First-principles data

thortveitite (Sc2Si2O7), gap: G0W0 / G0W0 from r2SCAN / calculated least direct gap by G0W0, before the exciton: 8.05 eV